DFT results

Q: What does DFT-PBEsol give for trigonal CaZrSeO₆ (P312)?
A: The unit cell volume is 115.6 Å³, the number of formula units Z is 1 and the volume per atom is 12.85 Å³.

Q: What does DFT-PBEsol give for orthorhombic CaSbO₂I (Cmcm)?
A: The unit cell volume is 397.6 Å³ and the number of formula units Z is 4.

Q: What does MACE-MPA-0 (machine-learned potential) give for monoclinic La₃LuO₆ (lanthanum lutetium oxide) (Cm)?
A: The volume of the conventional unit cell is 316.4 Å³ and the number of atoms in the cell is 20.

Q: What does GFN1-xTB (tight binding) give for trigonal SnGeSi₁₀ (P3m1)?
A: The cell volume (Z = 1) is 274.2 Å³.